Q: What does PET-OMAD-S (machine-learned potential) give for Mo3NbN4 (I4/mmm)?
A: The cell volume V is 161.0 Å³ and the number of formula units Z is 2.

Task: estimate the DFT (PBEsol) result for HgCu2SiTe4 (#39).
Answer: volume of the conventional unit cell 877.9 Å³ and number of atoms in the cell 32

Q: What does rMS-RPBEl give for LaRu2As2 (I4/mmm)?
A: The unit-cell volume (10 atoms) is 186.8 Å³ and the volume per atom is 18.68 Å³.

Task: estimate the r²SCAN+rVV10 result for PuI4 (#2).
Answer: volume of the conventional unit cell 414.4 Å³ and number of formula units Z 2

Q: What does DFT (PBEsol) give for LaGa2 (P6/mmm)?
A: The unit-cell volume (Z = 1) is 69.27 Å³ and the volume per atom is 23.09 Å³.

Task: estimate the CAM-B3LYP result for AuRb3KICl2 (#6).
Answer: conventional cell volume (Z = 1) 328.6 Å³ and volume per atom 41.07 Å³

Q: What does DFT (PBEsol) give for Al6Cu3ScHf2 (#12)?
A: The conventional cell volume (Z = 2) is 377.3 Å³.

Q: What does DFT (PBEsol) give for Co3RuSi8 (#65)?
A: The conventional cell volume (24 atoms) is 313.6 Å³ and the volume per atom is 13.07 Å³.

Q: What does HSEsol give for LiSi2Sb3 (#44)?
A: The cell volume V is 324.4 Å³ and the number of atoms in the cell is 12.

Task: estimate the PET-OMat-S (machine-learned potential) result for Nb4CN4 (#87).
Answer: conventional cell volume 212.5 Å³, number of formula units Z 2 and volume per atom 11.81 Å³

Task: estimate the DFT (PBEsol) result for Cu4PbBa3Te8 (#107).
Answer: cell volume V (32 atoms) 930.6 Å³ and volume per atom 29.08 Å³

Task: estimate the DFT (PBEsol) result for InBP2 (#26).
Answer: conventional cell volume 139.5 Å³, number of formula units Z 2 and volume per atom 17.44 Å³